crystal & symmetry & method & result \\
\hline
ClK & No. 194 & PET-OMAD-S (machine-learned potential) & cell volume (4 atoms) 150.1 Å³ \\
Ge$_5$Pb & No. 12 & PBE+D3 & unit cell volume 636.3 Å³; number of formula units Z 4 \\
La3O4I & P4/mmm & PET-MAD-S 1.6 (machine-learned potential) & unit cell volume (Z = 1) 165.0 Å³ \\
ordered Li$_{0.5}$Na$_{0.5}$PbBr$_{0.5}$Cl$_{2.5}$ & No. 1 & PET-OMat-S+D3(BJ) (machine-learned potential) & conventional cell volume 267.2 Å³; number of atoms in the cell 10 \\